First-principles data

Rb3B3C12N3H2 [P321] was studied in r2SCAN, where its unit cell volume equals 308.7 Å³ and its number of atoms in the cell equals 23.
Within TM, Cs2Mg2Si2O7 [P-31m] is found to have a volume of the conventional unit cell (Z = 1) of 167.0 Å³.
Within EAM (force field), Al2CuPd [P-3m1, No. 164] is found to have a unit cell volume of 69.49 Å³ and a number of formula units Z of 1.
rutile VO2 was studied in PBE, where its unit cell volume equals 59.86 Å³ and its number of atoms in the cell equals 6.
Zn5CdS2Se4 [P1] was studied in HISS+SOC, where its unit cell volume equals 269.9 Å³ and its number of formula units Z equals 1.
InTl3Cu4Te8 [C2, No. 5] was studied in SevenNet-l3i5 (machine-learned potential), where its unit cell volume (32 atoms) equals 1023 Å³.
chalcopyrite GaAgS2 was studied in LDA, where its cell volume equals 325.1 Å³ and its number of atoms in the cell equals 16.
BaTiV2O8 [P-3m1] was studied in PBEsol, where its cell volume (Z = 1) equals 184.2 Å³.
hexagonal Cr2N was studied in r²SCAN+rVV10, where its unit cell volume (Z = 3) equals 84.72 Å³ and its volume per atom equals 9.413 Å³.
Rb2NaZnF6 [Fm-3m] was studied in HSE06, where its cell volume V (40 atoms) equals 618.8 Å³.
Within r2SCAN, Ni2CoFe3 [P4/mmm, No. 123] is found to have a unit cell volume of 67.26 Å³, a number of atoms in the cell of 6 and a volume per atom of 11.21 Å³.
Within r²SCAN+rVV10, URhRbSe3 [Cmcm, No. 63] is found to have a volume of the conventional unit cell (24 atoms) of 625.2 Å³ and a volume per atom of 26.05 Å³.
Within r2SCAN, AuAgCaSr [F-43m, No. 216] is found to have a unit cell volume of 420.8 Å³ and a number of formula units Z of 4.
Ni was studied in PBEsol, where its unit cell volume equals 41.68 Å³, its number of atoms in the cell equals 4 and its volume per atom equals 10.42 Å³.
Within r2SCAN, Cs3SbF6 [R3] is found to have a cell volume V (hexagonal axes) of 700.6 Å³ and a number of formula units Z of 3.
Within PBEsol, SrAuSF [P4/nmm] is found to have a conventional cell volume (8 atoms) of 144.4 Å³.
Within PBEsol, KNaH2 [R3m, No. 160] is found to have a cell volume (hexagonal axes) of 214.5 Å³ and a number of formula units Z of 3.
ZrAg4Zn5 [P4/mmm] was studied in r2SCAN, where its unit cell volume (Z = 1) equals 160.7 Å³.
GaCo3Mn3Ge [P4mm, No. 99] was studied in SevenNet-l3i5 (machine-learned potential) (remark: doubtful: it relaxed to a cell whose proportions differ from the given one's by over 8%), where its unit cell volume (8 atoms) equals 93.15 Å³ and its volume per atom equals 11.64 Å³.
Si3PON5 [Pc] was studied in r2SCAN, where its cell volume V equals 230.6 Å³ and its number of atoms in the cell equals 20.
Within r2SCAN, PtZrGe [F-43m, No. 216] is found to have a conventional cell volume (Z = 4) of 234.7 Å³ and a volume per atom of 19.56 Å³.
Sn4Pd [Ccce, No. 68] was studied in PBE, where its unit cell volume (Z = 4) equals 496.5 Å³ and its volume per atom equals 24.83 Å³.
Within PET-MAD-S 1.6 (machine-learned potential), Ag3PSe4 [Pmn21] is found to have a cell volume of 389.1 Å³, a number of formula units Z of 2 and a volume per atom of 24.32 Å³.
Bi2HoO4Cl [P4/mmm, No. 123] was studied in SCAN+rVV10, where its unit cell volume equals 130.8 Å³, its number of atoms in the cell equals 8 and its volume per atom equals 16.35 Å³.